Computed values

Task: estimate the DFT (r2SCAN) result for Gd3ZrO (space group Pm-3m).
Answer: unit-cell volume (Z = 1) 118.1 Å³ and volume per atom 23.62 Å³

Task: estimate the DFT (LDA) result for rock salt HfN (space group Fm-3m, No. 225).
Answer: unit-cell volume (8 atoms) 89.25 Å³ and volume per atom 11.16 Å³

Q: What does GFN1-xTB (tight binding) give for fluorite-type NiSi2?
A: The unit-cell volume (Z = 4) is 179.5 Å³.

Q: What does DFT (LDA) give for CdGe2I6 (space group P-3m1, No. 164)?
A: The unit-cell volume is 305.1 Å³ and the number of atoms in the cell is 9.

Q: What does r2SCAN+rVV10 give for NaBiTc2O6 (space group R3)?
A: The unit-cell volume (hexagonal axes) is 356.1 Å³ and the number of formula units Z is 3.

Task: estimate the DFT (r2SCAN) result for Ni2S3 (space group R-3c, No. 167).
Answer: unit-cell volume (hexagonal axes) 446.1 Å³ and number of atoms in the cell 30

Task: estimate the r2SCAN+U result for NiRhF6 (space group R-3, No. 148).
Answer: unit-cell volume (hexagonal axes, 24 atoms) 285.1 Å³ and volume per atom 11.88 Å³

Q: What does DFT (PBEsol) give for BaRu3Cu2 (space group P6/mmm, No. 191)?
A: The unit-cell volume is 100.4 Å³ and the number of atoms in the cell is 6.